First-principles data

With the study of adsorption in HSE06+D4 (starting from r2SCAN+rVV10's structures), we obtain for the (10-1) face of monoclinic K₂ZrSnTe₄ (#13) (slab: large) an E_ads of CO (HSE06+D4) of -0.82 eV.
With the study of adsorption in HSE06+D4 (starting from r2SCAN+rVV10's structures), we obtain for the (12-2) face of monoclinic CsPI₃ (#14) an E_ads of CO (HSE06+D4) of -0.25 eV.